* LaCuON [P4/nmm]: r2SCAN ΔE_hull 382 meV atom⁻¹, crystal binding energy relative to isolated atoms 5.28 eV/atom, density of states at the Fermi energy 0.12 per eV per atom, bare electronic specific heat coefficient γ 1.16 mJ/(mol K²), theoretical density 6.70 g/cc
* DyPtAs [P63/mmc]: r2SCAN lattice vibrational entropy at 50 K 21.3 J/(mol K), lattice vibrational entropy at 100 K 54.3 J/(mol K), lattice vibrational entropy at 200 K 99.0 J/(mol K), lattice vibrational entropy at 298 K 127.2 J/(mol K), lattice vibrational entropy at 600 K 178.5 J/(mol K), lattice vibrational entropy at 1000 K 216.6 J/(mol K)
* CoRu2Fe [P4/mmm]: PBEsol+DMFT electronic heat capacity coefficient 17.284 mJ/(mol K²)
* CrNiCo4Al2 [R-3m]: PBEsol+DMFT electronic heat capacity coefficient 108.88 mJ/(mol K²)